DFT results

MgCdZn2Se4 [Cm], Sb substituting for Se (next to 1 Cd, 1 Mg and 2 Zn), 1 in 16 | r2SCAN | substitution energy 2.8 eV
Sc₄As₃Te [Cmmm], Zr on the Sc site (next to 5 As and 1 Te), substituted fraction x = 1/16 | MACE-MPA-0 (machine-learned potential) | substitution energy 0.6 eV
AgBiTe2 [R-3m], P substituting for Te, 1 in 14 | HSE06 (remark: doubtful: it includes the strain energy of another functional's geometry) | substitution energy 1.3 eV
CeIr2Sn2 [Cmme], La substituting for Ce, 1 in 6 | SevenNet-0 (machine-learned potential) | substitution energy -0.3 eV
Ag5Al7 [Pm], Au substituting for Ag (site 4 of 5), 1 in 10 | PBEsol | substitution energy -0.6 eV
Sc₈P₃S₄O [R-3m], Se on the P site, substituted fraction x = 1/6 | vdW-DF2 (remark: doubtful: it includes the strain energy of another functional's geometry) | substitution energy 0.4 eV
barium bismuthate [P-1], Sb on the Bi site (site 2 of 2), substituted fraction x = 1/6 | LDA (remark: doubtful: it includes the strain energy of another functional's geometry) | substitution energy -2.3 eV
ZrIBr₂ [Amm2], Cl on the I site, substituted fraction x = 1/8 | rVV10 | substitution energy -0.8 eV
CaFeIrP₂ [I-4m2], S on the P site, substituted fraction x = 1/10 | PBEsol (remark: doubtful: it relaxed to a cell whose proportions differ from the given one's by over 8%) | substitution energy 0.9 eV
Mg₃CuAl₃Ge₂ [P31m], Ni on the Ge site, substituted fraction x = 1/6 | r²SCAN-L (remark: doubtful: it includes the strain energy of another functional's geometry) | substitution energy -0.4 eV
Ba₂ZnO₂Cl₂ [C2/m], Sb on the Zn site, substituted fraction x = 1/6 | PBEsol+D3(BJ) (remark: doubtful: it includes the strain energy of another functional's geometry) | substitution energy 2.5 eV
Ba2TiO4 [P21/c], Fe substituting for Ti, 1 in 4 | r²SCAN+rVV10 (remark: doubtful: it includes the strain energy of another functional's geometry) | substitution energy 6.0 eV